r²SCAN+rVV10 predicts that CaPb3Se4 (Cmmm) has a lattice thermal conductivity in its best direction at 300 K by the Boltzmann equation in r2SCAN of 1.63 W/(m K).
r²SCAN+rVV10 predicts that Ba2ZnP2 (Ibam) has a lattice thermal conductivity in its best direction at 300 K by the Boltzmann equation in r2SCAN of 2.62 W/(m K).
r²SCAN+rVV10 predicts that Mg3CdSb8 (C222) (temperature: 300) has a lattice thermal conductivity in its best direction at 300 K by the Boltzmann equation in r2SCAN of 2.80 W/(m K), a mean lattice thermal conductivity with one isotope of each element at 300 K by the Boltzmann equation in r2SCAN of 2.20 W/(m K), a free path beyond which half of the heat is carried at 300 K by the Boltzmann equation in r2SCAN of 54.9 nm, a lattice thermal conductivity along a at 300 K by the Boltzmann equation in r2SCAN of 1.88 W/(m K), a lattice thermal conductivity along b at 300 K by the Boltzmann equation in r2SCAN of 2.80 W/(m K) and a lattice thermal conductivity along c at 300 K by the Boltzmann equation in r2SCAN of 1.87 W/(m K).
r²SCAN gives aluminium tetraoxycarbide (Cmc21) a lattice thermal conductivity in its best direction at 300 K by the Boltzmann equation in r2SCAN of 59.75 W/(m K).
r²SCAN predicts that ZrSnO4 (Pmmm) (temperature: 300) has a lattice thermal conductivity in its best direction at 300 K by the Boltzmann equation in r2SCAN of 30.82 W/(m K), a mean lattice thermal conductivity with one isotope of each element at 300 K by the Boltzmann equation in r2SCAN of 24.34 W/(m K), a share of the heat-carrying phonons' scattering that is by four-phonon collisions at 300 K by the Boltzmann equation in r2SCAN of 5.1 %, a free path beyond which half of the heat is carried at 300 K by the Boltzmann equation in r2SCAN of 47.2 nm, a lattice thermal conductivity along a at 300 K by the Boltzmann equation in r2SCAN of 19.82 W/(m K) and a lattice thermal conductivity along b at 300 K by the Boltzmann equation in r2SCAN of 20.43 W/(m K).